First-principles data

SrPtSb-type PtBaAs (10-11)
functional: r2SCAN meta-GGA
surface energy σ: 0.64 J m-2

CsBO2 (C2), (40-1) surface
functional: r²SCAN+rVV10
remark: perhaps lowered by a distortion
surface energy σ: 0.25 J m-2

delafossite AgInO2 (R-3m), (01-12) surface
functional: r²SCAN+rVV10
surface energy σ: 0.96 J m-2

Zn5S2Se2Te (100) (Imm2, orthorhombic), film 6.0 angstroms in thickness
functional: MACE-MPA-0 (machine-learned potential)
surface energy σ: 0.32 J m-2

Ga2CS (11-20) (R3m, rhombohedral), film 8.8 angstroms in thickness
functional: PET-OMAD-S (machine-learned potential)
surface energy σ: 1.04 J m-2

RuNiAl2 (P4/mmm), (110) surface, 8.4 Å film
functional: PET-OMat-S (machine-learned potential)
surface energy σ: 1.88 J m-2

LaSbO4 (lanthanum orthoantimonate) (Pbcn, orthorhombic), (010) surface plane, film 19.4 angstroms in thickness
functional: r2SCAN meta-GGA
surface energy σ: 1.04 J m-2

perovskite BaZrS3 (Pnma), (001) surface
functional: r²SCAN+rVV10
surface energy σ: 0.75 J m-2